Simulation summary

compound  space group  functional  remark  result
rhombohedral KPuS₂  R-3m, rhombohedral  r2SCAN+rVV10 shifted to the HSE06 gap  -  calculated offset of the absorption onset above the band gap 0.65 eV; direct-transition absorption onset at α = 10 × 10⁴ cm⁻¹ 2.56 eV; direct-transition absorption coefficient α(589 nm) 0.00 per μm; ideal solar cell efficiency η (thickness L = 0.5 μm, direct absorption) 10.6 %
monoclinic CsTiSe₂  C2/c, monoclinic  r2SCAN+rVV10 shifted to the HSE06 gap  -  calculated offset of the absorption onset above the band gap 0.15 eV; direct-transition absorption onset at α = 10 × 10⁴ cm⁻¹ 3.10 eV; direct-transition absorption coefficient α(589 nm) 0.53 per μm; ideal solar cell efficiency η (thickness L = 0.5 μm, direct absorption) 12.0 %
Na2TlTiCl6  P1  r2SCAN+U+rVV10 shifted to the HSE06 gap  -  calculated offset of the absorption onset above the band gap 0.15 eV; direct-transition absorption onset at α = 10 × 10⁴ cm⁻¹ 4.70 eV; direct-transition absorption coefficient α(589 nm) 0.00 per μm; ideal solar cell efficiency η (thickness L = 0.5 μm, direct absorption) 2.8 %
trigonal AcRhPuO₆  P312, trigonal  r2SCAN shifted to the HSE06 gap  -  calculated offset of the absorption onset above the band gap 0.14 eV; direct-transition absorption onset at α = 10 × 10⁴ cm⁻¹ 1.96 eV; direct-transition absorption coefficient α(589 nm) 11 per μm; ideal solar cell efficiency η (thickness L = 0.5 μm, direct absorption) 22.4 %
ZrCuSiAs-type LaMnAsO  P4/nmm, tetragonal  r2SCAN shifted to the HSE06 gap  -  calculated offset of the absorption onset above the band gap 0.03 eV; direct-transition absorption onset at α = 10 × 10⁴ cm⁻¹ 2.53 eV; direct-transition absorption coefficient α(589 nm) 6.1 per μm; ideal solar cell efficiency η (thickness L = 0.5 μm, direct absorption) 27.1 %
K2Dy2PaS6  C2/m  r2SCAN+rVV10 shifted to the HSE06 gap  4f levels left out  calculated offset of the absorption onset above the band gap 0.04 eV; direct-transition absorption coefficient α(589 nm) 5.2 per μm; ideal solar cell efficiency η (thickness L = 0.5 μm, direct absorption) 19.2 %
monoclinic ThSe₂Cl₂  C2/m, monoclinic  r2SCAN+rVV10 shifted to the HSE06 gap  -  calculated offset of the absorption onset above the band gap 0.60 eV; direct-transition absorption onset at α = 10 × 10⁴ cm⁻¹ 4.11 eV; direct-transition absorption coefficient α(589 nm) 0.52 per μm; ideal solar cell efficiency η (thickness L = 0.5 μm, direct absorption) 12.5 %
BaRuSbO6  P312  r2SCAN shifted to the HSE06 gap  -  calculated offset of the absorption onset above the band gap 0.13 eV; direct-transition absorption onset at α = 10 × 10⁴ cm⁻¹ 3.03 eV; direct-transition absorption coefficient α(589 nm) 0.00 per μm; ideal solar cell efficiency η (thickness L = 0.5 μm, direct absorption) 9.6 %
orthorhombic CuS₃Br  Pmna, orthorhombic  r2SCAN shifted to the HSE06 gap  -  calculated offset of the absorption onset above the band gap 0.25 eV; direct-transition absorption onset at α = 10 × 10⁴ cm⁻¹ 3.11 eV; direct-transition absorption coefficient α(589 nm) 0.00 per μm; ideal solar cell efficiency η (thickness L = 0.5 μm, direct absorption) 6.8 %
orthorhombic NiCo₂O₆  Cmce, orthorhombic  r2SCAN+U+rVV10 shifted to the HSE06 gap  -  calculated offset of the absorption onset above the band gap 0.32 eV; direct-transition absorption onset at α = 10 × 10⁴ cm⁻¹ 2.81 eV; direct-transition absorption coefficient α(589 nm) 0.00 per μm; ideal solar cell efficiency η (thickness L = 0.5 μm, direct absorption) 11.7 %
orthorhombic CaCrH₅  Pnma, orthorhombic  r2SCAN shifted to the HSE06 gap  -  calculated offset of the absorption onset above the band gap 0.63 eV; direct-transition absorption onset at α = 10 × 10⁴ cm⁻¹ 2.29 eV; direct-transition absorption coefficient α(589 nm) 2.0 per μm; ideal solar cell efficiency η (thickness L = 0.5 μm, direct absorption) 23.0 %
monoclinic potassium hexachlorotungstate(IV) (K₂WCl₆)  C2/m, monoclinic  r2SCAN+U+rVV10 shifted to the HSE06 gap  -  calculated offset of the absorption onset above the band gap 0.22 eV; direct-transition absorption onset at α = 10 × 10⁴ cm⁻¹ 2.90 eV; direct-transition absorption coefficient α(589 nm) 0.00 per μm; ideal solar cell efficiency η (thickness L = 0.5 μm, direct absorption) 9.5 %
monoclinic InCrF₄  C2/m, monoclinic  r2SCAN+U+rVV10 shifted to the HSE06 gap  -  calculated offset of the absorption onset above the band gap 0.41 eV; direct-transition absorption onset at α = 10 × 10⁴ cm⁻¹ 3.52 eV; direct-transition absorption coefficient α(589 nm) 0.00 per μm; ideal solar cell efficiency η (thickness L = 0.5 μm, direct absorption) 11.6 %
monoclinic Rb₂TiSb₂Se₆  C2/m, monoclinic  r2SCAN+rVV10 shifted to the HSE06 gap  -  calculated offset of the absorption onset above the band gap 0.04 eV; direct-transition absorption onset at α = 10 × 10⁴ cm⁻¹ 1.10 eV; ideal solar cell efficiency η (thickness L = 0.5 μm, direct absorption) 30.4 %
rhombohedral SrMo(BO₃)₂  R-3, rhombohedral  r2SCAN+U shifted to the HSE06 gap  -  calculated offset of the absorption onset above the band gap 0.35 eV; direct-transition absorption onset at α = 10 × 10⁴ cm⁻¹ 4.37 eV; direct-transition absorption coefficient α(589 nm) 2.9 per μm; ideal solar cell efficiency η (thickness L = 0.5 μm, direct absorption) 7.4 %
monoclinic BaAuH₂  P2₁/c, monoclinic  r2SCAN shifted to the HSE06 gap  -  calculated offset of the absorption onset above the band gap 0.58 eV; direct-transition absorption onset at α = 10 × 10⁴ cm⁻¹ 2.74 eV; direct-transition absorption coefficient α(589 nm) 0.00 per μm; ideal solar cell efficiency η (thickness L = 0.5 μm, direct absorption) 11.8 %